Computed values

1. Ca2FeP2 (space group Ibam): DFT (PBE) volume of the conventional unit cell 425.8 Å³, number of formula units Z 4
2. tetragonal Fe2CuCo2NiGa2 (space group P-4m2): DFT (PBEsol) unit cell volume (8 atoms) 90.92 Å³
3. GdVO4 (space group I41/amd): DFT (PBE) cell volume V (Z = 4) 338.0 Å³, volume per atom 14.08 Å³
4. cubic Y4IrAg (space group F-43m): DFT (r2SCAN) unit-cell volume 2470 Å³, number of atoms in the cell 96
5. Sr2ZrTiO6 (space group P4/mmm): DFT (PBEsol) cell volume V 130.0 Å³, number of atoms in the cell 10, volume per atom 13.00 Å³
6. cubic Sr2CoMoO6 (space group Fm-3m): PET-OMat-S (machine-learned potential) unit cell volume (Z = 4) 507.4 Å³
7. LN-type ZnSnO3: r2SCAN+rVV10 volume of the unit cell (hexagonal axes) 335.1 Å³, number of formula units Z 6
8. monoclinic Li3YI6 (space group C2): r2SCAN+rVV10 conventional cell volume (20 atoms) 657.4 Å³, volume per atom 32.87 Å³